Formula; Space group; Functional; Spontaneous polarisation [μC cm⁻²]
thallium calcium chloride (TlCaCl3); Pnma, No. 62; r2SCAN+rVV10, at 0 K, by one route; 0.0
wurtsalt ZrZnN2; -; r2SCAN, at 0 K, by one route; 63.2
Pb3CaI8; R-3m, No. 166; r2SCAN+rVV10, at 0 K, by one route; 0.0
aluminum oxyhydroxide (AlO(OH)); Pmn21, No. 31; r2SCAN+D4, at 0 K, by one route; 22.0
Nb4O9I2; Imm2, No. 44; r2SCAN+rVV10, at 0 K, by one route; 42.8
lead tin fluoride (PbSnF4); Aem2, No. 39; r2SCAN+rVV10, at 0 K, by one route; 25.6
Cd(OH)2; P21; rev-vdW-DF2, at 0 K, by one route; 31.9
Al3CrO4(OH)4; R3m; r2SCAN+rVV10, at 0 K, by one route; 36.8
AcCsGeTe4; P21, No. 4; r2SCAN, at 0 K, by one route; 7.3
beta-GaO(OH); Pmn21; r2SCAN+rVV10, at 0 K, by one route; 33.1
Li2CdZnF6; R3; r2SCAN, at 0 K, by one route; 41.8
NbLi2NaSe4; P-1, No. 2; r2SCAN+rVV10, at 0 K, by one route; 0.0